Computed values

We ran r2SCAN+rVV10 on BaMnSbF in P4/nmm and found that its root-mean-square displacement of barium along the c axis at 298 K is 0.108 angstrom, its rms thermal displacement of Ba atoms normal to the c axis at 298 K is 0.092 angstrom, its root-mean-square displacement of manganese along the c axis at 298 K is 0.106 angstrom, its rms thermal displacement of Mn atoms normal to the c axis at 298 K is 0.102 angstrom, its root-mean-square displacement of antimony along the c axis at 298 K is 0.099 angstrom and its rms thermal displacement of Sb atoms normal to the c axis at 298 K is 0.095 angstrom. We ran PBEsol on 2H-ZnSe (+3% strain along [11$\bar{2}$0], no Poisson relaxation) and found that its computed energy gap is 1.1 eV. As measured, unstrained ZnSe (wurtzite, P63mc) has a band gap of 2.8 eV. We ran r²SCAN on V$_{11}$FeB$_8$ in No. 10 and found that its ħω_p is 3.06 eV, its r.m.s. Fermi speed is 3.12 ×10⁵ m/s, its ρλ is 18.1 ×10⁻¹⁶ Ω m², its ħω_p,min is 2.53 eV, its maximum plasma frequency is 3.57 eV and its figure of merit ρλ along the optimal transport axis is 13.6 ×10⁻¹⁶ Ω m². When ordered Ba$_{0.5}$Sr$_{0.5}$MoO$_4$ in No. 6 (ε$_{biax}$ = +0.8% in the (100) plane) is calculated with HSE06, the cell volume per atom is 17 Å³ per atom. We ran r²SCAN on Co and W on each other's sites in W$_6$Co$_6$C in No. 227 (charge: 0) and found that its defect formation energy E$_{form}$ of a closely spaced antisite pair is 1.83 eV. When ThFe$_2$Si$_2$ in No. 139 is calculated with r²SCAN, the ħω_p is 2.53 eV, the r.m.s. Fermi speed is 2.84 ×10⁵ m/s, the ρλ is 23.7 ×10⁻¹⁶ Ω m², the ħω_p,min is 2.17 eV, the maximum plasma frequency is 3.13 eV and the figure of merit ρλ along the optimal transport axis is 16.6 ×10⁻¹⁶ Ω m². When TiPd$_3$Pt$_4$ in No. 139 is calculated with r²SCAN, the computed energy gap is 0.0 eV. We ran r²SCAN on Nb6Ga3N2 in P63/mcm and found that its ΔE$_f$ is -0.7 eV per atom. We ran PBEsol on BaSr$_2$Tl$_3$S$_3$Cl$_3$ in No. 8 (ε$_{biax}$ = -1% in the (001) plane) and found that its min. optical phonon freq. at Γ (imag. as negative) is 43.89 cm-1, its relative permittivity ε$_r$ (electronic contribution, averaged over directions) is 4.672 and its n$_{avg}$ (long-wavelength limit, mean over directions) is 2.162. When CsK2Au3Bi2 in R-3m is calculated with r2SCAN+rVV10, the magnitude of the K quadrupole coupling constant is 2.82 MHz, the highest K NQR frequency is 1.41 MHz, the bismuth electric field gradient (V$_{zz}$) is 15.7 ×10²¹ V/m², the electric field gradient asymmetry η at the bismuth nucleus is 0.00, the magnitude of the Bi quadrupole coupling constant is 161 MHz and the highest Bi NQR frequency is 26.8 MHz. When the Nb$_2$Si(210) surface in No. 62 (top layer Si, then Nb) is calculated with r²SCAN, the displacement of surface silicon atoms away from the middle of the slab is 0.03 angstrom. When the As$_{\mathrm{S}}$ defect (site 3 of 3) in ordered PbS$_{0.5}$Se$_{0.5}$ in No. 8 (11.1% As-doped) is calculated with r²SCAN, the unit-cell edge length a is 14.25 angstrom, the b-axis length is 4.297 angstrom, the c lattice constant is 12.14 angstrom, the average bond length at the dopant site (6 nearest neighbors) is 2.990 angstrom and the relative change in volume per atom is -0.282 %. When Y$_{11}$Mg$_9$Pd$_4$ in No. 65 is calculated with r²SCAN, the Y–Pd nearest-neighbor distance is 2.86 angstrom, the Mg–Pd nearest-neighbor distance is 3.10 angstrom and the Y–Mg nearest-neighbor distance is 3.23 angstrom. We ran r2SCAN+U on Co$_4$AmO$_8$ in No. 12 and found that its Co–O nearest-neighbor distance is 1.89 angstrom and its Am–O nearest-neighbor distance is 2.26 angstrom. When the CsYHgSe$_3$(010) surface in No. 63 is calculated with HSE06, as a correction to r2SCAN+rVV10 (remark: about 2.3 eV more on a face of like energy), the surface HSE06 ionization potential is 3.36 eV and the EA (HSE06, most stable surface) is 0.96 eV. When Ba$_3$Bi(BO$_3$)$_3$ in No. 148 is calculated with r²SCAN, the bulk-to-shear modulus ratio is 2.14, the speed of longitudinal sound waves is 4.64 km s⁻¹, the speed of sound (transverse waves) is 2.49 km s⁻¹, the average sound speed v$_{avg}$ is 2.78 km s⁻¹, the T$_{Debye}$ is 338 K and the amorphous limit of the lattice thermal conductivity is 0.89 W/mK. When TiN (ε$_{biax}$ = +1.5% in the (001) plane) is calculated with GFN1-xTB (tight binding), the elastic strain energy is 5.372 meV per atom and the average in-plane normal stress (+ tensile, − compressive) is 5.387 GPa. When half-Heusler YNiBi in No. 216 (temp. 600 K) is calculated with r²SCAN, the 100 × F$_{cubic}$/F$_{harmonic}$ at classical thermal displacements is 21, the % of heat-carrying phonon scattering from 4ph processes is 10 and the coherence contribution to lattice thermal conductivity in percent is 2. When bcc Hg is calculated with r²SCAN, the average Bader volume of Hg is 27.0 Å³. When the N$_{\mathrm{O}}$ defect in Ti$_3$W(PO$_4$)$_6$ in No. 146 (Wyckoff position 9b at (0.18, 0.72, 0.83)) is calculated with r2SCAN with HSE06 band edges, the charge-state transition level (+/0) referenced to the VBM is 1.72 eV, the charge-state transition level (+/0) under the CBM is 2.21 eV, the charge-state transition level (0/-) referenced to the VBM is 2.28 eV and the charge-state transition level (0/-) under the CBM is 1.65 eV. When C$_{12}$H$_{19}$Cl$_3$O$_2$ in No. 4 is calculated with r2SCAN+rVV10, the n-type DOS effective mass is 11 m_e, the effective density of states for electrons at T = 300 K is 8.8e+20 cm^-3, the energy separation between the two lowest conduction bands is 0.00 eV, the m$_h$ is 26 m_e, the hole density-of-states effective mass is 17 m_e and the VB effective density of states at 300 K is 1.7e+21 cm^-3. When MnPd3Pt2 in Cmmm is calculated with r²SCAN, the Mn–Pd nearest-neighbor distance is 2.73 angstrom, the d$_{NN}$(Pd–Pd) is 2.75 angstrom and the Pd–Pt nearest-neighbor distance is 2.75 angstrom. We ran r²SCAN on ordered PbS$_{0.25}$Se$_{0.5}$Te$_{0.25}$ in No. 160 and found that its min. optical phonon freq. at Γ (imag. as negative) is 17.31 cm-1. We ran r²SCAN on NiPt3Ge2 in Ibam and found that its resistivity–mean free path product along the worst axis is 41.5 ×10⁻¹⁶ Ω m².